Computed values

crystal, space group, method, remark, result
Sn3Se4Te2, "C2/m, no. 12", optB88-vdW, -, conventional cell volume 539.5 Å³; number of atoms in the cell 18; volume per atom 29.97 Å³
rock-salt LaO, Fm-3m, DFT (r2SCAN), -, conventional cell volume 136.5 Å³; number of formula units Z 4; volume per atom 17.06 Å³
CaF2, "P4/mmm, no. 123", DFT (r2SCAN), -, conventional cell volume 41.00 Å³; number of atoms in the cell 3
MgMnP2O6, "P312, no. 149", r2SCAN+U, -, conventional cell volume 118.2 Å³; number of formula units Z 1
InSbTe3, "C2/m, no. 12", vdW-DF-cx, -, conventional cell volume (20 atoms) 628.4 Å³; volume per atom 31.42 Å³
MnPt, "Pm-3m, no. 221", SevenNet-l3i5 (machine-learned potential), not the ground state, conventional cell volume 30.59 Å³; number of formula units Z 1
ZnSiAs2, "Ama2, no. 40", DFT (r2SCAN), -, conventional cell volume 692.3 Å³; number of formula units Z 8
Ba27O26Te, "Fm-3m, no. 225", PBE0, -, conventional cell volume (216 atoms) 4739 Å³; volume per atom 21.94 Å³
Ge2N2S, "Cmc21, no. 36", DFT (LDA), -, conventional cell volume 308.9 Å³; number of formula units Z 4
Ni7Zn3, C2/m, DFT (r2SCAN), -, conventional cell volume 222.4 Å³; number of formula units Z 2; volume per atom 11.12 Å³
Sb4Se4ICl3, Cm, MACE-MPA-0+D3(BJ) (machine-learned potential), -, conventional cell volume 714.2 Å³; number of formula units Z 2
BSi2P, "I-42d, no. 122", AM05, -, conventional cell volume 241.4 Å³; number of atoms in the cell 16; volume per atom 15.09 Å³
Ca4AgPd3Zn2, "C2, no. 5", hybrid DFT (HSE06), -, conventional cell volume (Z = 2) 449.0 Å³
CsAuP, "Cmce, no. 64", r2SCAN+rVV10, -, conventional cell volume 721.9 Å³; number of atoms in the cell 24; volume per atom 30.08 Å³
Ba3BiP, Pnma, r2SCAN+rVV10, -, conventional cell volume 865.0 Å³; number of formula units Z 4
RuO2, P42/mnm, DFT (LDA), -, conventional cell volume 60.48 Å³; number of atoms in the cell 6; volume per atom 10.08 Å³
Sc3SiSe, "P21/m, no. 11", DFT (r2SCAN), -, conventional cell volume (10 atoms) 219.8 Å³
SrCa4O5, "I4/m, no. 87", SCAN, -, conventional cell volume 287.4 Å³; number of formula units Z 2
rock-salt SnTe, Fm-3m, PW91, -, conventional cell volume (Z = 4) 261.4 Å³
Li6CuCo2O6F3, "P-31m, no. 162", r2SCAN+U, -, conventional cell volume 145.6 Å³; number of formula units Z 1
Ca2PdZnP2, "P-6m2, no. 187", MS1, -, conventional cell volume (6 atoms) 122.7 Å³
anatase-type ZrO2, -, DFT-PBEsol, -, conventional cell volume 170.7 Å³; number of atoms in the cell 12
BaPd3Ge, "Imma, no. 74", PET-OMat-S (machine-learned potential), -, conventional cell volume 449.5 Å³; number of atoms in the cell 20
MgMn3Cr4O12, "Im-3, no. 204", PBE+U, -, conventional cell volume (40 atoms) 411.2 Å³